First-principles data

| formula | space group | case | theory | result |
|---|---|---|---|---|
| TaTiSi2 | - | (11-20) film, around 7 Å thick, {110} surface in the parent cubic setting, substitutional C on the outermost Si sites | GGA-PBEsol | density of electronic states g(E) within roughly 0.2 eV on either side of the Fermi level 0.631 states/eV per atom |
| I-42d CuBS2(101) on Pnma GdGaO3(100) | - | - | r²SCAN+rVV10 | W_sep 1.11 J/m2; shortest interatomic distance across the interface 1.95 angstrom; interfacial dipole energy 0.61 eV |
| Tl3MnSc3S8 | R-3m | - | r²SCAN | main component V_zz of the EFG tensor at Sc 1.39 ×10²¹ V/m²; asymmetry parameter η of the Sc EFG tensor 0.03; magnitude of C_Q(Sc) 7.42 MHz; highest nuclear quadrupole resonance frequency of scandium 1.59 MHz |
| a-SiYAlOx (Si:Y:Al = 59:34:7) | - | - | a learned potential | density (d) 3.312 g/cc; number density 72.019 atoms/nm³; cation coordination number (average) 4.867 |
| A15 Ti3Ir | - | - | r²SCAN | formation enthalpy -0.61 eV per atom |
| Fe15Ir | Pm-3m | - | r²SCAN | site magnetic moment (max.) 2.86 μB; saturation magnetisation μ_0M_s 2.49 T; magnitude of the spin polarisation of the Fermi-level density of states 63 %; FM stabilisation energy against the most favourable competing order 152 meV per magnetic atom |
| HgZn4S3Te2 | R3m | - | PBEsol+D3(BJ) | minimum optical phonon frequency ω_min at the Γ point (imaginary modes negative) 23.85 cm^-1 |
| TlY2Ta3O12 | P2/c | - | r²SCAN | bulk modulus B 126 GPa |